crystal & space group & functional & remark & result \\
\hline
CoInTiSe3 & P21/m & HSE & - & theoretical direct band gap 1.02 eV \\
L12 AgCu$_{3}$ & - & GGA-PBEsol & - & atomic volume 12.7 Å^3/atom \\
Tl3Tb2ErSe6 & C2/m & HSE & 4f levels left out & theoretical direct band gap 2.21 eV; theoretical E$_{gap}$ with SO coupling 1.62 eV; theoretical lowest direct bandgap including spin-orbit interaction 1.98 eV \\
CoZrHfAs & #11 & r²SCAN & - & bulk elastic modulus 144 GPa \\